Task: estimate the DFT (r2SCAN) result for Ba6Au3Ge [P21/m].
Answer: EFG tensor eigenvalue Vzz for Ge -4.55 ×10²¹ V/m², asymmetry parameter η of the Ge EFG tensor 0.91, absolute value of eQV_zz/h at the germanium nucleus 21.6 MHz and highest NQR transition frequency for Ge 3.35 MHz

Task: estimate the DFT (r2SCAN) result for Hf2Co3Zn [R-3m].
Answer: EFG tensor eigenvalue Vzz for Hf -1.75 ×10²¹ V/m², asymmetry parameter η of the Hf EFG tensor 0.00, absolute value of eQV_zz/h at the hafnium nucleus 143 MHz, highest NQR transition frequency for Hf 30.6 MHz, EFG tensor eigenvalue Vzz for Co 2.82 ×10²¹ V/m² and asymmetry parameter η of the Co EFG tensor 0.23

Q: What does r2SCAN+U give for BaSrMo2O6 [I4/mmm]?
A: The EFG tensor eigenvalue Vzz for Ba is -3.63 ×10²¹ V/m², the asymmetry parameter η of the Ba EFG tensor is 0.00, the absolute value of eQV_zz/h at the barium nucleus is 20.7 MHz, the highest NQR transition frequency for Ba is 10.3 MHz, the EFG tensor eigenvalue Vzz for Sr is -1.78 ×10²¹ V/m² and the asymmetry parameter η of the Sr EFG tensor is 0.00.

Task: estimate the DFT (r2SCAN) result for Mg3RhAu [Cmcm].
Answer: EFG tensor eigenvalue Vzz for Rh -2.42 ×10²¹ V/m² and asymmetry parameter η of the Rh EFG tensor 0.16

Task: estimate the DFT (r2SCAN) result for Nd8CoGa3 [P63mc].
Answer: EFG tensor eigenvalue Vzz for Co 1.56 ×10²¹ V/m², asymmetry parameter η of the Co EFG tensor 0.00, absolute value of eQV_zz/h at the cobalt nucleus 15.8 MHz, highest NQR transition frequency for Co 3.39 MHz, EFG tensor eigenvalue Vzz for Ga 2.73 ×10²¹ V/m² and asymmetry parameter η of the Ga EFG tensor 0.92

Task: estimate the DFT (r2SCAN) result for La2AgZn [Pmm2].
Answer: EFG tensor eigenvalue Vzz for Ag 3.73 ×10²¹ V/m², asymmetry parameter η of the Ag EFG tensor 0.24, EFG tensor eigenvalue Vzz for Zn 1.67 ×10²¹ V/m², asymmetry parameter η of the Zn EFG tensor 0.72, absolute value of eQV_zz/h at the zinc nucleus 4.92 MHz and highest NQR transition frequency for Zn 1.36 MHz

Task: estimate the r2SCAN+rVV10 result for Y8SbP3Te4 [R-3m].
Answer: EFG tensor eigenvalue Vzz for Sb 0.95 ×10²¹ V/m², asymmetry parameter η of the Sb EFG tensor 0.00, absolute value of eQV_zz/h at the antimony nucleus 12.4 MHz, highest NQR transition frequency for Sb 3.73 MHz, EFG tensor eigenvalue Vzz for P -0.37 ×10²¹ V/m² and asymmetry parameter η of the P EFG tensor 0.61

Q: What does DFT (r2SCAN) give for Zr4AsP3 [R-3m]?
A: The EFG tensor eigenvalue Vzz for As is -0.35 ×10²¹ V/m², the asymmetry parameter η of the As EFG tensor is 0.00, the absolute value of eQV_zz/h at the arsenic nucleus is 2.63 MHz and the highest NQR transition frequency for As is 1.32 MHz.

Q: What does DFT (r2SCAN) give for CdZn2(PO4)2 [P-1]?
A: The EFG tensor eigenvalue Vzz for P is -1.34 ×10²¹ V/m² and the asymmetry parameter η of the P EFG tensor is 0.58.

Q: What does r2SCAN+rVV10 give for CsGdHgS3 [Cmcm]?
A: The EFG tensor eigenvalue Vzz for Cs is 6.73 ×10²¹ V/m², the asymmetry parameter η of the Cs EFG tensor is 0.00, the absolute value of eQV_zz/h at the cesium nucleus is 0.558 MHz, the highest NQR transition frequency for Cs is 0.120 MHz, the EFG tensor eigenvalue Vzz for Gd is 6.92 ×10²¹ V/m² and the asymmetry parameter η of the Gd EFG tensor is 0.49.

Task: estimate the DFT (r2SCAN) result for Ta3V8Al [P3m1].
Answer: EFG tensor eigenvalue Vzz for Al 0.04 ×10²¹ V/m²

Task: estimate the DFT (r2SCAN) result for CaRh2Sn2 [I4/mmm].
Answer: EFG tensor eigenvalue Vzz for Ca -1.59 ×10²¹ V/m², asymmetry parameter η of the Ca EFG tensor 0.00, absolute value of eQV_zz/h at the calcium nucleus 1.57 MHz, highest NQR transition frequency for Ca 0.337 MHz, EFG tensor eigenvalue Vzz for Rh -0.52 ×10²¹ V/m² and asymmetry parameter η of the Rh EFG tensor 0.00

Q: What does DFT (r2SCAN) give for Sc4In [I4/mmm]?
A: The EFG tensor eigenvalue Vzz for In is -7.42 ×10²¹ V/m², the asymmetry parameter η of the In EFG tensor is 0.00, the absolute value of eQV_zz/h at the indium nucleus is 139 MHz and the highest NQR transition frequency for In is 23.1 MHz.

Task: estimate the r2SCAN+rVV10 result for C12H12CuN2O8 [P-1].
Answer: EFG tensor eigenvalue Vzz for N -4.83 ×10²¹ V/m², asymmetry parameter η of the N EFG tensor 0.55, absolute value of eQV_zz/h at the nitrogen nucleus 2.39 MHz, highest NQR transition frequency for N 2.12 MHz, EFG tensor eigenvalue Vzz for Cu -15.1 ×10²¹ V/m² and asymmetry parameter η of the Cu EFG tensor 0.22

Q: What does DFT (r2SCAN) give for Y2MnO2Se2 [P-4m2]?
A: The EFG tensor eigenvalue Vzz for Se is 8.32 ×10²¹ V/m² and the asymmetry parameter η of the Se EFG tensor is 0.71.

Q: What does DFT (r2SCAN) give for CaAuZn2Sn [I4mm]?
A: The EFG tensor eigenvalue Vzz for Ca is 1.83 ×10²¹ V/m², the asymmetry parameter η of the Ca EFG tensor is 0.00, the absolute value of eQV_zz/h at the calcium nucleus is 1.81 MHz, the highest NQR transition frequency for Ca is 0.387 MHz, the EFG tensor eigenvalue Vzz for Zn is -0.92 ×10²¹ V/m² and the asymmetry parameter η of the Zn EFG tensor is 0.74.